Computed values

* cubic CuInGe in No. 216: r2SCAN calculated energy gap 0.00 eV